formula  symmetry  theory  result  measured
Ni8IrPt2  P-1  r²SCAN  hull distance 22 meV/atom; cohesive energy (E_coh) 5.11 eV atom⁻¹; DOS at the Fermi level 0.99 per eV per atom; bare electronic specific heat coefficient γ 25.7 mJ/(mol K²); crystallographic density D_x 13.33 g/cc; E_form (SOC) -0.048 eV atom⁻¹  -
Sc12Co6Al  Im-3  r²SCAN  hull distance 55 meV/atom; cohesive energy (E_coh) 4.42 eV atom⁻¹; DOS at the Fermi level 0.68 per eV per atom; bare electronic specific heat coefficient γ 30.4 mJ/(mol K²); crystallographic density D_x 4.25 g/cc  -
BaCu3Ge2  C2/m  r²SCAN  hull distance 54 meV/atom; cohesive energy (E_coh) 3.84 eV atom⁻¹; DOS at the Fermi level 0.38 per eV per atom; bare electronic specific heat coefficient γ 5.40 mJ/(mol K²); crystallographic density D_x 6.88 g/cc  -
hexagonal Mg2Ni  -  r²SCAN  hull distance 0.0 meV/atom; cohesive energy (E_coh) 2.81 eV atom⁻¹; DOS at the Fermi level 0.47 per eV per atom; bare electronic specific heat coefficient γ 3.30 mJ/(mol K²); crystallographic density D_x 3.55 g/cc  density 3.43 g/cm³ (hexagonal, calculated from unit cell)
SrAg2BSe4  I222  r²SCAN  hull distance 6 meV/atom; cohesive energy (E_coh) 3.69 eV atom⁻¹; DOS at the Fermi level 0.36 per eV per atom; bare electronic specific heat coefficient γ 6.80 mJ/(mol K²); crystallographic density D_x 5.83 g/cc  -
Sr4Pt3Bi8  P-4m2  r²SCAN+rVV10  hull distance 82 meV/atom; cohesive energy (E_coh) 3.72 eV atom⁻¹; DOS at the Fermi level 0.53 per eV per atom; bare electronic specific heat coefficient γ 18.8 mJ/(mol K²); crystallographic density D_x 9.68 g/cc; E_form (SOC) -0.586 eV atom⁻¹  -
LuCoSn  Pnma  r²SCAN  hull distance 5 meV/atom; cohesive energy (E_coh) 4.55 eV atom⁻¹; DOS at the Fermi level 0.57 per eV per atom; bare electronic specific heat coefficient γ 4.02 mJ/(mol K²); crystallographic density D_x 9.84 g/cc; E_form (SOC) -0.450 eV atom⁻¹  -
Sc3CoAu  Fmmm  r²SCAN  hull distance 144 meV/atom; cohesive energy (E_coh) 4.45 eV atom⁻¹; DOS at the Fermi level 0.64 per eV per atom; bare electronic specific heat coefficient γ 7.50 mJ/(mol K²); crystallographic density D_x 6.79 g/cc; E_form (SOC) -0.418 eV atom⁻¹  -
MnFe2Te3  P21/m  r²SCAN+rVV10  hull distance 29 meV/atom; cohesive energy (E_coh) 3.70 eV atom⁻¹; DOS at the Fermi level 0.45 per eV per atom; bare electronic specific heat coefficient γ 6.42 mJ/(mol K²); crystallographic density D_x 6.15 g/cc; E_form (SOC) -0.222 eV atom⁻¹  -
CrFeGe2  P21  r²SCAN  hull distance 93 meV/atom; cohesive energy (E_coh) 3.91 eV atom⁻¹; DOS at the Fermi level 0.27 per eV per atom; bare electronic specific heat coefficient γ 2.56 mJ/(mol K²); crystallographic density D_x 7.81 g/cc  -
Y3Mg4  P63/m  r²SCAN  hull distance 86 meV/atom; cohesive energy (E_coh) 2.77 eV atom⁻¹; DOS at the Fermi level 0.81 per eV per atom; bare electronic specific heat coefficient γ 13.30 mJ/(mol K²); crystallographic density D_x 3.16 g/cc  -
rock-salt EuO  -  r²SCAN  hull distance 0.0 meV/atom; cohesive energy (E_coh) 5.54 eV atom⁻¹; DOS at the Fermi level 0.47 per eV per atom; bare electronic specific heat coefficient γ 2.20 mJ/(mol K²); crystallographic density D_x 8.68 g/cc  density 8.21 g/cm³